Computed values

r2SCAN+rVV10 run on Ba2IrSnN (P4/mmm) finished: energy above the convex hull = 145 meV atom⁻¹, cohesive energy of the solid = 4.69 eV per atom, total DOS at the Fermi energy = 0.66 per eV per atom, unrenormalised electronic heat capacity coefficient = 7.75 mJ/(mol K²), crystallographic density Dx = 7.38 g/cm3, energy of formation including the spin-orbit interaction = -0.629 eV per atom
DFT-r2SCAN run on In-alloyed Cu3Sn (In site fraction 4/10 on the Sn sublattice) finished: volume change on formation from the elements = -9.12 %, formation enthalpy = -0.00595 eV/atom, energy above competing phases = 0.022 eV/atom